Computed values

1. Al7RuNbSi15O48 [P1]: r2SCAN+rVV10 unit cell volume 866.2 Å³, number of atoms in the cell 72
2. Ag3CuZnBeSi2Se7S [P1]: r2SCANh unit cell volume 352.3 Å³, number of formula units Z 1
3. In4Sb3N [P-43m]: rVV10 unit cell volume (8 atoms) 246.5 Å³, volume per atom 30.81 Å³
4. MoWSe2Te2 [P-6m2]: rev-vdW-DF2 unit cell volume 137.2 Å³, number of formula units Z 1, volume per atom 22.87 Å³
5. PbSb2O6 [P-31m]: r2SCAN unit cell volume (9 atoms) 132.9 Å³
6. TlPuAs2O8 [C2/m]: r2SCAN+U unit cell volume (24 atoms) 421.2 Å³
7. Al6Au3Sr2 [P-62m]: r2SCAN unit cell volume 234.8 Å³, number of atoms in the cell 11
8. Ag3LiCl4 [C2/m]: PBE unit cell volume 335.8 Å³, number of formula units Z 2